{"compound": "NaAlPoTe", "space_group": "Ima2", "method": "DFT (PBEsol)", "unit-cell volume (16 atoms) [Å³]": 465.7}
{"compound": "Sc₂BiSbSe₂", "space_group": "P4mm", "method": "HSE06 hybrid DFT", "unit-cell volume (Z = 1) [Å³]": 147.6}
{"compound": "Nb₂FeAl₃", "space_group": "P6₃/mmc", "method": "r2SCAN meta-GGA", "unit-cell volume (Z = 2) [Å³]": 181.2}
{"compound": "Pt₃Si", "space_group": "Pm3̄m", "method": "OFR2", "unit-cell volume (Z = 1) [Å³]": 58.01}
{"compound": "TaNbAgNi", "space_group": "P4mm", "method": "DFT (PBEsol)", "unit-cell volume (4 atoms) [Å³]": 62.77}
{"compound": "Ta4GaPb2", "space_group": "I4/mmm", "method": "r2SCAN meta-GGA", "unit-cell volume (14 atoms) [Å³]": 302.4}
{"compound": "Sr2CoGe", "space_group": "R3m", "method": "r2SCAN meta-GGA", "unit-cell volume (hexagonal axes) [Å³]": 369.9, "number of atoms in the cell": 12}
{"compound": "K₂PbMgO₄", "space_group": "P2/m", "method": "r2SCAN meta-GGA", "unit-cell volume [Å³]": 113.8, "number of atoms in the cell": 8}
{"compound": "B6O", "space_group": "Cmcm", "method": "r2SCAN meta-GGA", "unit-cell volume (56 atoms) [Å³]": 409.4}
{"compound": "Ba₃SiTe₅", "space_group": "I4/mcm", "method": "r2SCAN meta-GGA", "unit-cell volume [Å³]": 1349, "number of formula units Z": 4}
{"compound": "Ge₅Si", "space_group": "P3̄m1", "method": "r2SCAN meta-GGA", "unit-cell volume [Å³]": 267.2, "number of formula units Z": 2, "volume per atom [Å³]": 22.26}
{"compound": "Y₃ScGa₄O₁₂", "space_group": "Pm", "method": "DFT (PBEsol)", "unit-cell volume [Å³]": 213.9, "number of atoms in the cell": 20, "volume per atom [Å³]": 10.70}
{"compound": "AgAuGa₂Se₄", "space_group": "P2/m", "method": "r2SCAN meta-GGA", "unit-cell volume [Å³]": 248.4, "number of atoms in the cell": 8}
{"compound": "ordered W₀.₅Mo₀.₅", "space_group": "Fd3̄m", "method": "DFT (PBEsol)", "unit-cell volume (16 atoms) [Å³]": 248.2, "volume per atom [Å³]": 15.51}
{"compound": "RuCu₃", "space_group": "I4/mmm", "method": "r2SCAN meta-GGA", "unit-cell volume [Å³]": 97.02, "number of formula units Z": 2}
{"compound": "K₁₂Cd₆Te₁₁", "space_group": "P1", "method": "r2SCAN meta-GGA", "unit-cell volume (29 atoms) [Å³]": 1142}